| Crystal | Space group | Theory | Electronic heat capacity coefficient γ [mJ/(mol K²)] |
|---|---|---|---|
| TiNi6As | P4/mmm, tetragonal | PBEsol+DMFT | 12.432 |
| Ti3Mg2 | R-3m | PBEsol+DMFT | 38.620 |